Calculated properties

Q: What does r2SCAN+rVV10 give for a (01-18) slab of S2 Sc4 Te1 [R-3m, #166]?
A: The surface energy γ is 0.82 J m-2.

Q: What does r2SCAN meta-GGA give for the (103) surface of NdRu2P2 [I4/mmm] (ending in Ru over P)?
A: The surface energy γ is 1.38 J m-2.

Q: What does r2SCAN meta-GGA give for a (111) slab of In1 Na1 [Fd-3m, #227] (terminated by Na over In)?
A: The surface energy γ is 0.39 J m-2.

Task: estimate the r2SCAN meta-GGA result for a (010) slab of sodium indium double tungstate (NaInW2O8) [P2/c, #13] (terminated by 4 O over NaIn).
Answer: surface energy γ 0.49 J m-2

Q: What does GGA-PBEsol give for a (110) slab of cubic tungsten monocarbide (remark: perhaps lowered by a distortion)?
A: The surface energy γ is 1.74 J m-2.
Measurements on WC (P-6m2) find a mean surface energy of 2.8 J/m².

Task: estimate the GGA-PBEsol result for a (100) slab of Ir2 Nb1 Ti1 Y1 [I-4m2, #119] (6.5 Å film).
Answer: surface energy γ 2.09 J m-2

Q: What does r2SCAN meta-GGA give for a (100) slab of Al1 Mn4 Ti3 [P4/mmm, #123]?
A: The surface energy γ is 1.80 J m-2.

Task: estimate the WC result for a (11-20) slab of ordered Cd0.4Zn0.6Se [R3m, #160] (4.1 Å film) (remark: doubtful: it includes the strain energy of another functional's geometry).
Answer: surface energy γ 0.34 J m-2

Task: estimate the r2SCAN meta-GGA result for a (311) slab of rock-salt lead(II) telluride.
Answer: surface energy γ 0.30 J m-2

Task: estimate the r2SCAN meta-GGA result for the (01-12) surface of OsSeS [R3].
Answer: surface energy γ 1.62 J m-2

Q: What does r2SCAN+rVV10 give for a (3-2-12) slab of Al1 Mo3 Nb3 Sn1 [R3, #146]?
A: The surface energy γ is 2.76 J m-2.

Task: estimate the r2SCAN meta-GGA result for a (011) slab of As4 Ga7 Ge1 Ni12 [Pm, #6] (no spin).
Answer: surface energy γ 1.49 J m-2

Q: What does r2SCAN meta-GGA give for a (10-3) slab of ordered Ge0.2Si0.8C [P21, #4]?
A: The surface energy γ is 2.49 J m-2.

Task: estimate the r2SCAN meta-GGA result for the (100) surface of Sc2CoRu [Fm-3m].
Answer: surface energy γ 1.99 J m-2

Task: estimate the r2SCAN meta-GGA result for the (001) surface of NdGeSi [Imma] (ending in Ge over Nd).
Answer: surface energy γ 0.66 J m-2

Q: What does r2SCAN meta-GGA give for a (110) slab of ordered Ba0.25Sr0.75S [P4/mmm, #123] (9.1 Å film)?
A: The surface energy γ is 0.41 J m-2.